DFT results

crystal & space group & case & theory & remark & result \\
\hline
cubic Ag$_{7}$P & Fm$\bar{3}$m, no. 225 & - & MS2 & doubtful & density of states within about 0.2 eV of the Fermi energy 0.288 states/eV per atom \\
monoclinic Y$_{11}$Ce$_{4}$S$_{22}$ & C2/m, no. 12 & - & r2SCAN meta-GGA & - & magnetic moment 0.00 μB/atom \\
tetragonal Ta$_{2}$B & I4/mcm, no. 140 & - & r2SCAN meta-GGA & - & root-mean-square band velocity at E$_{F}$ 5.01 10⁵ m/s; plasma frequency along the a axis 3.68 eV; intraband plasma frequency for b-axis polarisation 3.68 eV; intraband plasma frequency for c-axis polarisation 6.03 eV \\
monoclinic TiY$_{4}$O$_{4}$Se$_{4}$ & C2/m, no. 12 & conduction electrons & r2SCAN + SOC & The undoped crystal's own electrons and holes change the coefficient by 10 μV/K or more up to 10¹⁸ per cm³ at 600 K and up to 10¹⁹ at 900 K, and the second set's often at heavier doping and lower temperature too. Those values hang on the gap, and on giving electrons and holes the same relaxation time. r2SCAN usually makes a gap too narrow. HSE06 gives these bands a gap of 1.18 eV & maximum power factor divided by relaxation time at 300 K 15 ×10¹⁰ W/(m K² s); maximum power factor divided by relaxation time at 600 K 23 ×10¹⁰ W/(m K² s); maximum power factor divided by relaxation time at 900 K 25 ×10¹⁰ W/(m K² s) \\